When Cr1 Ru1 V2 (Fm-3m, no. 225) is calculated with DFT-r2SCAN, the imaginary dielectric function ε_2 (interband only) at 0.5 eV is 70, the imaginary dielectric function ε_2 (interband only) at 0.75 eV is 52, the imaginary dielectric function ε_2 (interband only) at 1 eV is 40, the imaginary dielectric function ε_2 (interband only) at 1.25 eV is 36, the imaginary dielectric function ε_2 (interband only) at 1.5 eV is 33 and the imaginary dielectric function ε_2 (interband only) at 2 eV is 40.